PBEsol gives a neutral Si vacancy (VSi) in RuCo<sub>3</sub>Si<sub>4</sub> (P4/mmm) (32 atoms per supercell) a maximum host-atom displacement of 0.156 Å. PBEsol gives a neutral Bi interstitial (Bi<sub>i</sub>) in ZrBi (P4/nmm) (32 atoms per supercell) a maximum host-atom displacement of 2.091 Å.